Calculated properties

Compound	Space group	Theory	Remark	Result
NaAcW2O8	I-4	r2SCAN	-	O 2p electron count per atom (filled states) 4.8; occupied O 2p band center relative to the valence band maximum -1.86 eV
Pnnm NiSb2(010) on Pm-3m Na3OCl(100), fit 4	-	r²SCAN+rVV10 with HSE06 band edges	this method failed a lab check: a barrier's change between two metals on one substrate	ΦBn 1.31 eV; ΦBp 2.35 eV
MnTa3O6	Immm	r2SCAN	-	net spin moment 0.00 μB per atom
Li2AcBSe2S2	Fmm2	r2SCAN	-	mean high-frequency relative permittivity 5.658; polarization-averaged long-wavelength refractive index 2.379